We ran r2SCAN+rVV10 on Bi3Sb2 [Cm] and found that its volume of the unit cell is 673.6 Å³ and its number of formula units Z is 4.

When trigonal Cs4 Fe2 O3 S2 [P-3m1] is calculated with r2SCAN+rVV10, the unit cell volume (Z = 1) is 291.5 Å³.

When monoclinic Ge1 O7 Si1 Y2 [Cm] is calculated with r²SCAN, the conventional cell volume (22 atoms) is 298.7 Å³.

We ran MACE-MPA-0 (machine-learned potential) on rhombohedral Ag3 Na1 S3 Se1 Zr1 [R3m] and found that its volume of the unit cell (hexagonal axes) is 720.1 Å³ and its number of formula units Z is 3.